Simulation summary

Nowotny–Juza lithium zinc arsenide | r²SCAN | net magnetization: 0.00 μ_B/atom
CuGaGeP₃ [No. 1] | r²SCAN+rVV10 | D_calc: 4.45 g cm⁻³ | decomposition energy (negative if stable): 65 meV atom⁻¹ | cohesion energy: 3.85 eV per atom
BaSrIn [No. 107] | r²SCAN | ε_2^inter(0.5 eV): 39 | ε_2^inter(0.75 eV): 42 | ε_2^inter(1 eV): 25 | ε_2^inter(1.25 eV): 21 | ε_2^inter(1.5 eV): 14 | ε_2^inter(2 eV): 8.0
BaPt2Si2 [C2/m] | r²SCAN | EFG V_zz (Ba): -12.8 ×10²¹ V/m² | quadrupole asymmetry parameter for barium: 0.82 | Ba quadrupolar coupling magnitude: 73.2 MHz | highest Ba NQR frequency: 40.5 MHz | EFG V_zz (Si): 3.32 ×10²¹ V/m² | quadrupole asymmetry parameter for silicon: 0.24
Y2IrAgAl4 [Amm2] | r²SCAN | hyperbolic bandwidth: 0.00 eV | average interband dielectric loss factor ε″ over the 800–2500 nm band: 26
Rb₂Tl₃NpO₆ [No. 12] | r²SCAN | energy above the hull (EAH): 67 meV atom⁻¹ | cohesion energy: 4.24 eV per atom | D_calc: 7.52 g cm⁻³ | ΔE_f with SOC: -1.803 eV per atom
PdPtS₂ [No. 47], at a temperature of 300 K | r²SCAN | percentage ratio of third-order to harmonic forces under classical thermal sampling: 14 | percentage contribution of four-phonon processes to the scattering of heat-carrying phonons: 8 | percent of lattice heat conduction due to interband phonon tunneling: 0.00
RaNiAtO₆ [No. 5] | r²SCAN+U | net magnetization: 0.11 μ_B/atom
La₂GeO₂S₃ [No. 62] | r²SCAN | EFG V_zz (La): 8.99 ×10²¹ V/m² | quadrupole asymmetry parameter for lanthanum: 0.08 | La quadrupolar coupling magnitude: 44.8 MHz | highest La NQR frequency: 9.59 MHz | EFG V_zz (Ge): -9.09 ×10²¹ V/m² | quadrupole asymmetry parameter for germanium: 0.08
CoNi [R-3m] | LDA | calculated E_gap: 0.00 eV
MnFe₆Ge₆ [No. 71] | r²SCAN | mean atomic volume: 13.6 A^3/atom
ordered Mg₀.₂₅Hg₀.₇₅Te [No. 160] | PET-OMAD-S (machine-learned potential) | formation energy from the elements: -0.30 eV per atom
CaTiSn(PO₄)₃ [No. 161] | HSE06 | calculated E_gap: 2.52 eV
I4/mcm TiSb2(110) on I41/amd BaCu2O2(100) | r²SCAN+rVV10 (remark: this method failed a lab check: work of separation) | work of separation W_sep: 1.11 J/m2
Os₂Ga₅Si(0 1 0) surface [No. 7] | r²SCAN | specific surface energy: 1.22 J/m2
Ga₂AlAsSe₃ [No. 8] | AFQMC on cohesion (with the RPA's size correction) | atomisation energy per atom calculated with AFQMC: 3.634 eV per atom | correlation share of E_coh: 42 %
RbIO4 [I41/a], interstitial Li | r²SCAN with HSE06 band edges (remark: further charges may be stable) | no. of unpaired electrons for defect charge +1: 0.00 | no. of unpaired electrons for defect charge 0: 1
Zr₄In₂CO [No. 164] | r²SCAN | λ at the reflectance dip: 610 nm | reflectivity at the bottom of the spectral dip: 50 %
Pd₄Se(100) [P4̄2₁c]/AlGaAs₂(100) [P4̄m2] [zincblende (110)] interface | r²SCAN+rVV10 | shortest interatomic distance across the interface: 2.37 angstrom
CdZn₄S₂Se₃ [No. 44] | r²SCAN | mean atomic volume: 22.5 A^3/atom
S₄₅Si₅Te₅₀ glass | r²SCAN+rVV10 (remark: a learned potential made the glass) | material density: 4.25 g cm⁻³
ordered Sr₀.₅Ca₀.₅As [No. 189] | r²SCAN+rVV10 | λ at the reflectance dip: 460 nm | reflectivity at the bottom of the spectral dip: 33 %
Rb₂SrCaBr₆ [No. 14] | r²SCAN+rVV10 | minimum calcium–bromine bond distance d_min: 2.86 angstrom | minimum strontium–bromine bond distance d_min: 3.00 angstrom | minimum rubidium–bromine bond distance d_min: 3.41 angstrom
BN(110) [F4̄3m]/TiN(100) [Fm3̄m] interface | r²SCAN+rVV10 (remark: carriers leaked into the film; an idealized interface; this method failed its lab check) | reciprocal of the frozen-ion interface capacitance per unit area: -0.9 m²/F | added EOT (electronic response only): -0.3 angstrom
TlSrCrCl₆ [No. 163] | r²SCAN+U+rVV10 | EFG V_zz (Tl): 0.46 ×10²¹ V/m² | quadrupole asymmetry parameter for thallium: 0.00 | EFG V_zz (Sr): 4.56 ×10²¹ V/m² | quadrupole asymmetry parameter for strontium: 0.00 | Sr quadrupolar coupling magnitude: 33.6 MHz | highest Sr NQR frequency: 5.60 MHz
Ga₂Te₂S [No. 44] | r²SCAN+rVV10 and r²SCAN | electron Fröhlich parameter α_e: 0.498 | electron polaron binding energy: 13 meV | polaron effective mass m*_p (electron): 0.34 mₑ | Fröhlich coupling constant α for holes: 0.630 | binding energy of the hole polaron: 18 meV | h⁺ polaron eff. mass: 0.58 mₑ
Ni₂FeSe₆ [No. 12] | r²SCAN+rVV10 | electron occupation of the 3d subshell per nickel atom: 8.6 | normalized first moment of the occupied Ni 3d projected density of states about E_F: -2.89 eV | electron occupation of the 3d subshell per iron atom: 6.5 | normalized first moment of the occupied Fe 3d projected density of states about E_F: -3.06 eV | electron occupation of the 4p subshell per selenium atom: 4.4 | normalized first moment of the occupied Se 4p projected density of states about E_F: -3.70 eV
ScHfCuGa [F-43m] | r²SCAN | C11: 143 GPa | C12: 97.2 GPa | C44: 68.9 GPa
V(110) bonded to CaZrO₃(001) | r²SCAN+rVV10 | interfacial distance: 1.30 angstrom
2H-silver nickelate [No. 194] | r²SCAN+U | net magnetization: 0.25 μ_B/atom
Hf₄N₅ [No. 87] | r²SCAN | D_calc: 11.53 g cm⁻³ | decomposition energy (negative if stable): 32 meV atom⁻¹ | cohesion energy: 7.34 eV per atom | total DOS at the Fermi energy: 0.16 per eV per atom
NaCe4S5 [I4/m] | r²SCAN | mean atomic volume: 24.4 A^3/atom